DFT results

Task: estimate the r2SCAN+rVV10 result for AuCuSeS₃ in No. 11.
Answer: total spin moment 0.00 μB per formula unit

Task: estimate the PBE result for Na3O(NO2) in Amm2.
Answer: total spin moment 0.00 μB per formula unit

Task: estimate the HSEsol result for Ag3Se4Cl in R3m.
Answer: total spin moment 0.00 μB per formula unit

Task: estimate the r2SCAN+rVV10 result for HgCsSbSe₃ in No. 36.
Answer: total spin moment 0.00 μB per formula unit

Q: What does PBEsol give for PdPtNi₆ in No. 8 (remark: another spin order may be lower)?
A: The total spin moment is 4.76 μB per formula unit.

Q: What does r2SCAN give for Co₂TiScSi₂ in No. 14?
A: The total spin moment is 0.00 μB per formula unit.

Task: estimate the PBE result for SnAuNd in No. 186 (remark: other calculations of this phase find no net moment).
Answer: total spin moment 3.55 μB per formula unit

Task: estimate the mTASK result for CuNi in No. 221.
Answer: total spin moment 0.35 μB per formula unit

Task: estimate the r2SCAN result for Tb12P3Se10 in P-1 (remark: 4f moments left out).
Answer: total spin moment 0.00 μB per formula unit

Q: What does HSE06 give for NiAg₄ in No. 12 (remark: doubtful; another spin order may be lower)?
A: The total spin moment is 0.99 μB per formula unit.

Q: What does PBE give for AlW₈Ge in No. 166?
A: The total spin moment is 0.00 μB per formula unit.

Task: estimate the r2SCAN+rVV10 result for Zr₂AlSe₂ in No. 139.
Answer: total spin moment 0.00 μB per formula unit